Computed values

formula & symmetry & system & functional & remark & result & measured \\
\hline
Mn5Co6Ga & Cmmm & - & r2SCAN & - & nearest neighbours (Mn–Co) 2.43 Å; nearest neighbours (Co–Ga) 2.48 Å & - \\
HfZr2NiPt2Al3 & Amm2 & - & r2SCAN & metallic, and in good metals electrons carry most of the heat & bulk over shear modulus 2.04; longitudinal sound speed 5.29 km/s; transverse sound speed 2.88 km/s; mean sound speed 3.21 km/s; Debye temperature 372 K; minimum lattice thermal conductivity 0.93 W/(m K) & - \\
ScInAuAl intermetallic & Pmmm, orthorhombic & - & PET-MAD-S 1.6 (machine-learned potential) & - & lowest optical phonon at the zone centre (negative if imaginary) 50.70 cm⁻¹ & - \\
Rb4MnSbCl12 & P4/mmm & - & r2SCAN+U+rVV10 shifted to the HSE06 gap & - & refractive index at long wavelengths 1.88; electronic permittivity 3.55; refractive index at 589 nm 1.95; birefringence at long wavelengths 0.089; birefringence at 589 nm 0.021; onset of direct absorption at 1 per μm 1.17 eV & - \\
AgSc5S8 & F-43m & - & r2SCAN & - & highest phonon frequency 401 cm-1; highest longitudinal phonon frequency at gamma 401 cm-1; mean phonon frequency 216 cm-1; Debye temperature of the mean phonon frequency 415 K; widest phonon gap 20 cm-1; zero point energy 40.2 meV/atom & - \\
YCuSe$_2$ (yttrium copper selenide) & C2/m, monoclinic & Zr on the Y site (Zr$_{Y}$) & r2SCAN with HSE06 band edges & - & zero phonon line (hole capture at charge 0) 1.28 eV; relaxation energy (hole capture at charge 0) 0.16 eV; emission peak if radiative (hole capture at charge 0) 1.12 eV; emission width at 300 K (hole capture at charge 0) 0.21 eV & - \\
CuSbAs$_2$ & I$\bar{4}$2d, tetragonal & - & r2SCAN+rVV10 & - & mean Bader basin volume (Cu) 15.9 Å³; mean Bader basin volume (Sb) 27.8 Å³; mean Bader basin volume (As) 25.9 Å³ & - \\
Fr$_3$AmSb$_2$O$_6$ & P$\bar{3}$m1, trigonal & - & r2SCAN & - & site moments (Am) 5.48 μB & - \\
TaWS4 & Pmmn & - & r2SCAN+D3(BJ) & - & energy of formation -1.13 eV per atom & - \\
ZrGeSe3S & Cmc21 & holes & r2SCAN + spin-orbit coupling & The undoped crystal's own electrons and holes change the coefficient by 10 μV/K or more up to 10¹⁸ per cm³ at 900 K, and the second set's often at heavier doping and lower temperature too. Those values hang on the gap, and on giving electrons and holes the same relaxation time. r2SCAN usually makes a gap too narrow. HSE06 gives these bands a gap of 1.24 eV & Seebeck coefficient at 300 K (doping 1e+18 per cm³) 433 μV/K; Seebeck coefficient at 300 K (doping 1e+19 per cm³) 241 μV/K; Seebeck coefficient at 300 K (doping 1e+20 per cm³) 86 μV/K; Seebeck coefficient at 300 K (doping 1e+21 per cm³) 24 μV/K & - \\
Mg14MnZn & Amm2 & - & r2SCAN & - & volume 21.3 Å³ per atom & - \\
Sc6PdAs2Se3 & C2/m & - & r2SCAN & - & resistivity times mean free path along worst axis 39.0 ×10⁻¹⁶ Ω m² & - \\
NaLi$_2$Rh$_3$Se$_6$ (sodium lithium rhodium selenide) & R$\bar{3}$, rhombohedral & - & PBEsol & without LO-TO splitting & top optical phonon 255 cm⁻¹ & - \\
K$_2$SnCl$_4$ (potassium tin chloride) & Cmmm, orthorhombic & - & r2SCAN+rVV10 shifted to the HSE06 gap & - & refractive index at 589 nm (along a) 1.76; refractive index at 589 nm (along b) 1.79; refractive index at 589 nm (along c) 1.81 & - \\
PbMgOsO$_6$ (lead magnesium osmium oxide) & P312, trigonal & - & r2SCAN & - & mean Bader basin volume (Pb) 19.9 Å³; mean Bader basin volume (Mg) 4.5 Å³; mean Bader basin volume (Os) 9.0 Å³; mean Bader basin volume (O) 14.1 Å³ & - \\
ordered HgSe$_{0.25}$S$_{0.75}$ & Pmn2$_1$, orthorhombic & - & r2SCAN+rVV10 & - & volume 26.4 Å³ per atom & - \\
TiSi (titanium silicide) & Cmmm, orthorhombic & - & r2SCAN & - & volume 14.4 Å³ per atom & - \\
C$_{12}$H$_{14}$ClN$_5$O$_4$ & P$\bar{1}$, triclinic & - & r2SCAN+rVV10 shifted to the HSE06 gap & - & onset of direct absorption at 1 per μm 3.93 eV; computed onset above band gap 0.11 eV; onset of direct absorption at 10 per μm 4.01 eV; direct absorption at 589 nm 0.00 per μm; efficiency of an ideal solar cell 0.5 μm thick by direct absorption 0.1 % & - \\
InPO4 & P6222 & - & GW (G0W0@HSE06) & - & computed band gap 6.79 eV & InPO4 (orthorhombic, Cmcm): band gap 4.5 eV \\
LaMg2N2 & P-3m1 & - & r2SCAN & - & least plasma energy over polarisations 0.45 eV; ratio of the second-greatest to the greatest of the three principal plasma energies 1; share of sunlight that a flat surface absorbs 59 %; transmittance of daylight through a film 10 nm thick 79 %; plasmonic quality −ε1/ε2 at 633 nm 0.00; reflectance at 633 nm 24 % & - \\
La2IrAu & P21/m & - & r2SCAN & - & electrons per atom (filled shells, Au 5d) 9.5; band centre from the Fermi level (filled shells, Au 5d) -5.08 eV & - \\
LiCuCO3 & P21/c & Mg on Li's site & r2SCAN with HSE06 band edges & - & zero phonon line (hole capture at charge -1) 2.18 eV & - \\
ZrSiO4 & I41/amd & La on Zr's site next to interstitial H & r2SCAN & - & metastable transition level above valence band (0/-1) 5.22 eV; metastable transition level above valence band (-1/-2) 2.98 eV & - \\
Ba$_2$(CN$_2$)Br$_2$ & C2/m, monoclinic & - & HSE06 & - & computed least direct gap 5.23 eV; computed band gap with spin-orbit coupling 5.04 eV & - \\
K$_2$Re$_3$S$_6$ (potassium rhenium sulfide) & C2/c, monoclinic & - & HSE06 & - & computed least direct gap 2.28 eV; computed band gap with spin-orbit coupling 2.22 eV; computed least direct gap with spin-orbit coupling 2.22 eV & - \\
Y$_{10}$Ga$_3$Si$_3$ (yttrium gallium silicide) & P$\bar{6}$2m, hexagonal & - & r2SCAN & - & hydrostatic bulk modulus 66.7 GPa & - \\
Zn$_8$S$_3$Se$_4$Te & Pm, monoclinic & - & HSE06 & - & computed widest gap near the Fermi level 1.873 eV; computed gap between filled and empty levels 1.873 eV & - \\
Ba$_5$GaRu$_2$O$_{11}$ (barium gallium ruthenium oxide) & Pnma, orthorhombic & - & r2SCAN & - & field gradient Vzz (Ga) -5.08 ×10²¹ V/m²; field gradient's asymmetry (Ga) 0.79; quadrupole coupling size (Ga) 21.0 MHz; highest NQR line (Ga) 11.6 MHz & - \\
MgHgTe2 & R3m & holes & r2SCAN + spin-orbit coupling & The undoped crystal's own electrons and holes change the coefficient by 10 μV/K or more up to 10¹⁸ per cm³ at 600 K and up to 10¹⁹ at 900 K, and the second set's often at heavier doping and lower temperature too. Those values, of which some even have their sign reversed, hang on the gap, and on giving electrons and holes the same relaxation time. r2SCAN usually makes a gap too narrow. HSE06 gives these bands a gap of 0.74 eV & highest power factor over relaxation time (300 K) 5.5 ×10¹⁰ W/(m K² s); highest power factor over relaxation time (600 K) 15 ×10¹⁰ W/(m K² s); highest power factor over relaxation time (900 K) 25 ×10¹⁰ W/(m K² s) & - \\
BiNbO4 & I41/amd & - & PBEsol & - & lowest optical phonon at the zone centre (negative if imaginary) 50.43 cm⁻¹; mean electronic relative permittivity 5.287; long-wavelength refractive index (mean over directions) 2.299; birefringence (extraordinary less ordinary index) 0.247 & - \\
La$_2$NiScO$_6$ (lanthanum nickel scandium oxide) & P2$_1$/c, monoclinic & - & r2SCAN+U & - & volume 12.4 Å³ per atom & - \\
monolayer SnS on Pt3Sn(111) & - & - & r2SCAN+rVV10 with HSE06 band edges & the sheet didn't stay whole; this method failed a lab check: a barrier's change between two contacts, against spectra & electron barrier 1.094 eV; hole barrier 1.044 eV & - \\